Ge1 Nb3 V2 (C2/c, monoclinic) by r2SCAN -> unit cell volume (Z = 20) 1906 Å³, volume per atom 15.88 Å³
CaC2-type barium acetylide by HSE06+D3 -> unit-cell volume 133.3 Å³, number of formula units Z 2
Br4 Hg1 Pb1 Tl2 (C2/m, monoclinic) by r2SCAN+SOC -> cell volume 546.7 Å³, number of atoms in the cell 16
As2 Be3 H3 Sb1 Sr3 (R3, rhombohedral) by HISS+SOC -> cell volume V (hexagonal axes) 615.6 Å³, number of formula units Z 3, volume per atom 17.10 Å³
Ca2 Eu1 Zn2 (Cmmm, orthorhombic) by HISS -> volume of the unit cell (10 atoms) 325.5 Å³
As4 Ba1 Ru4 Sr1 (P4/mmm, tetragonal) by r2SCAN -> volume of the unit cell (10 atoms) 206.7 Å³
MgBeS4 (P21/c) by PET-MAD-S 1.6 (machine-learned potential) -> cell volume (12 atoms) 197.4 Å³
Co1 In6 Ni1 (Pmn2_1, orthorhombic) by r2SCAN -> cell volume V 333.0 Å³, number of atoms in the cell 16
As1 B2 In1 P2 (P3m1, trigonal) by PET-OMat-S (machine-learned potential) -> conventional cell volume 98.95 Å³, number of atoms in the cell 6
Cu2ZnPbS2Se2 (Fmm2) by BEEF-vdW -> conventional cell volume 755.2 Å³, number of atoms in the cell 32, volume per atom 23.60 Å³
Cd1 Ge2 Mg1 O6 (R3, rhombohedral) by LDA -> unit cell volume (hexagonal axes, 30 atoms) 307.7 Å³
Ge3 Pb8 Sn1 (P3m1, trigonal) by PBEsol -> cell volume 429.5 Å³, number of atoms in the cell 12
O4 Sn1 W1 (Pnna, orthorhombic) by r2SCAN -> unit-cell volume 330.7 Å³, number of atoms in the cell 24
I6 K1 Mn1 Sb1 (P312, trigonal) by r2SCAN+U+rVV10 -> volume of the unit cell 373.6 Å³, number of formula units Z 1, volume per atom 41.51 Å³
O5 Pb2 W1 (C2/m, monoclinic) by PBEsol -> cell volume 557.1 Å³, number of formula units Z 4
Rb2MgZn2Se4 (C2/m) by HSE06 -> unit cell volume (Z = 2) 484.0 Å³, volume per atom 26.89 Å³
B1 Cu1 Ge1 S4 (I-4, tetragonal) by PBEsol -> cell volume 245.2 Å³, number of atoms in the cell 14
Mo1 Se4 W1 (Cmm2, orthorhombic) by rev-vdW-DF2 -> volume of the conventional unit cell 251.2 Å³, number of atoms in the cell 12
Ga1 Ge1 V4 (P4/mmm, tetragonal) by MACE-MPA-0 (machine-learned potential) -> unit cell volume (6 atoms) 82.89 Å³
As1 In2 P1 (Pm, monoclinic) by PET-OMAD-S (machine-learned potential) -> volume of the conventional unit cell 107.1 Å³, number of atoms in the cell 4, volume per atom 26.78 Å³
HfVO4 (P-4m2) by PBEsol -> conventional cell volume (Z = 1) 59.67 Å³
strontium monoaluminate (P2_1, monoclinic) by r2SCAN -> unit cell volume (28 atoms) 384.2 Å³
LuLF (I4_1/amd, tetragonal) by r2SCAN -> unit cell volume 302.4 Å³, number of formula units Z 4
Pt6 Ta1 V1 (Cmmm, orthorhombic) by HSE06 -> conventional cell volume (Z = 2) 242.2 Å³
Ag1 Ta5 (C2/m, monoclinic) by PBEsol -> cell volume V 210.7 Å³, number of atoms in the cell 12
S2 Sc1 Y1 (P4/mmm, tetragonal) by mBEEF -> unit cell volume 78.69 Å³, number of atoms in the cell 4
Hf1 V4 (C2/m, monoclinic) by MACE-MPA-0 (machine-learned potential) (remark: doubtful: it relaxed to a cell whose proportions differ from the given one's by over 8%) -> cell volume V (Z = 2) 153.6 Å³
Co1 Mn3 P4 (Pm, monoclinic) by r2SCAN -> unit cell volume 96.88 Å³, number of atoms in the cell 8
C1 S14 (R-3m, rhombohedral) by HSE06+D3 -> conventional cell volume (hexagonal axes) 1257 Å³, number of formula units Z 3
Ac1 Au1 Se2 (R-3m, rhombohedral) by r2SCAN -> unit cell volume (hexagonal axes, 12 atoms) 321.5 Å³, volume per atom 26.79 Å³
Hf1 Si1 Ta1 (P4/nmm, tetragonal) by SOGGA -> cell volume (6 atoms) 103.8 Å³
Hf6TaCr3B8 (P6/mmm) by PBE -> unit cell volume 216.9 Å³, number of formula units Z 1